Simulation summary

According to r²SCAN+rVV10, Hf2Se3S (P-3m1) has a volume of the conventional unit cell of 295.0 Å³ and a number of atoms in the cell of 12.
According to vdW-DF-cx, LiBiO3 (lithium bismuthate) (R-3) has a volume of the conventional unit cell (hexagonal axes, 30 atoms) of 384.7 Å³.
According to DFT-PBEsol, TlGaTe2 (thallium gallium telluride) (I4/mcm) has a volume of the conventional unit cell (16 atoms) of 471.5 Å³.
According to PET-OMAD-S+D3(BJ) (machine-learned potential), In4Se3S (C2/m) has a volume of the conventional unit cell of 858.3 Å³ and a number of atoms in the cell of 32.
At the PET-MAD-S 1.6 (machine-learned potential) level, GaSb (gallium antimonide) shows a volume of the conventional unit cell (Z = 4) of 231.3 Å³.
According to DFT-PBEsol, Bi2ScBa3O9 (P-3m1) has a volume of the conventional unit cell of 228.5 Å³, a number of atoms in the cell of 15 and a volume per atom of 15.23 Å³.
According to MACE-MPA-0 (machine-learned potential), FeCo5 (P-62m) has a volume of the conventional unit cell (Z = 1) of 66.89 Å³.
At the DFT-PBEsol level, Al4InN2P3 (R3m) shows a volume of the conventional unit cell (hexagonal axes) of 515.0 Å³ and a number of formula units Z of 3.
According to DFT (r2SCAN), Pd9Si2 (Pnma) has a volume of the conventional unit cell (44 atoms) of 640.2 Å³.
At the DFT-PBEsol level, Ni2YLaO5 (Pm) shows a volume of the conventional unit cell (Z = 2) of 216.5 Å³.
At the r²SCAN+D3(BJ) level, FeTaNbS6 (P1) shows a volume of the conventional unit cell (9 atoms) of 163.9 Å³.
At the DFT (r2SCAN) level, C4Si (R3m) shows a volume of the conventional unit cell (hexagonal axes) of 227.4 Å³ and a number of atoms in the cell of 30.
According to DFT (r2SCAN), Zn8Be7PtS16 (P1) has a volume of the conventional unit cell (Z = 1) of 554.6 Å³.
At the AM05 level, L21 SnTiNi2 shows a volume of the conventional unit cell (Z = 4) of 219.5 Å³ and a volume per atom of 13.72 Å³.
According to DFT (r2SCAN), CuRuFeMnTi2 (P4/nmm) has a volume of the conventional unit cell of 165.6 Å³ and a number of atoms in the cell of 12.
At the r²SCAN+D3(BJ) level, TaSn (Cmmm) shows a volume of the conventional unit cell of 273.0 Å³, a number of formula units Z of 6 and a volume per atom of 22.75 Å³.